TaSiC2 (space group P3m1) by r²SCAN → unit-cell volume (Z = 2) 97.65 Å³, volume per atom 12.21 Å³
As₂S₃ (arsenic trisulfide) (space group Pnma, #62) by HSE06+D3 → unit-cell volume (Z = 4) 406.6 Å³
lithium mercury indium telluride (Li₃Hg₂In₃Te₈) (space group P4̄, #81) by SevenNet-l3i5 (machine-learned potential) → unit-cell volume 556.5 Å³, number of atoms in the cell 16
PdBi₂ intermetallic (space group Pa3̄, #205) by SCAN+rVV10 → unit-cell volume 301.7 Å³, number of atoms in the cell 12
lanthanum magnesium germanide (La₆MgGe₂) (space group Immm, #71) by r²SCAN → unit-cell volume 1172 Å³, number of atoms in the cell 36
CsTl2MgF5 (space group Immm) by r²SCAN → unit-cell volume 339.8 Å³, number of atoms in the cell 18
lithium praseodymium cobalt hydride (Li₂PrCoH₈) (space group P3̄m1, #164) by r²SCAN → unit-cell volume (12 atoms) 100.3 Å³
D0a NbNi₃ by optB86b-vdW → unit-cell volume 97.04 Å³, number of atoms in the cell 8, volume per atom 12.13 Å³